DFT results

monoclinic Mg1 O4 Zn3 (C2/m, No. 12) by HSE06 → unit cell volume (32 atoms) 400.9 Å³
hexagonal Ge3 P4 (P63/m, No. 176) by PET-MAD-S 1.6 (machine-learned potential) → unit cell volume (Z = 2) 332.8 Å³
cubic Co7 Ta1 (Fm-3m, No. 225) by PBEsol → volume of the conventional unit cell (32 atoms) 359.3 Å³, volume per atom 11.23 Å³
AgSnSb (F-43m) by r2SCAN → volume of the unit cell (Z = 4) 315.5 Å³, volume per atom 26.29 Å³
cubic molybdenum trioxide (I23, No. 197) by r2SCAN → unit cell volume (32 atoms) 427.5 Å³
Ba4CaTe5 (R-3m) by PET-OMat-S (machine-learned potential) → cell volume V (hexagonal axes) 1261 Å³, number of atoms in the cell 30
triclinic C2 P8 S8 (P-1, No. 2) by r²SCAN+D4 → unit cell volume (Z = 1) 405.9 Å³
monoclinic Hg2 S1 Se2 Sn2 Te1 (Cm, No. 8) by rev-vdW-DF2 → conventional cell volume 427.7 Å³, number of formula units Z 2, volume per atom 26.73 Å³
monoclinic B1 Cs1 Na1 P2 Rb1 (C2/m, No. 12) by r²SCAN+rVV10 → unit cell volume (24 atoms) 721.2 Å³
orthorhombic K1 La1 O6 Ti2 (Pmm2, No. 25) by MACE-MPA-0 (machine-learned potential) → unit cell volume (10 atoms) 122.8 Å³
rhombohedral Bi1 O6 Ru2 Ti1 (R3, No. 146) by PBEsol → unit-cell volume (hexagonal axes, Z = 3) 346.1 Å³, volume per atom 11.54 Å³
rhombohedral B2 Ba1 Ge1 O6 (R-3, No. 148) by r2SCAN → cell volume V (hexagonal axes) 352.4 Å³, number of atoms in the cell 30